Calculated properties

## Al2ScGaO6 (Cm, No. 8)
SevenNet-l3i5 (machine-learned potential) results
unit cell volume: 205.6 Å³
number of atoms in the cell: 20

## FeCrF6 (R-3)
GGA-PBE results
unit cell volume (hexagonal axes): 314.4 Å³
number of atoms in the cell: 24

## CaZn (Pm-3m)
HISS results
conventional cell volume (Z = 1): 51.34 Å³

## CoNi5 (P-62m, No. 189)
PET-OMat-S (machine-learned potential) results
cell volume: 64.86 Å³
number of atoms in the cell: 6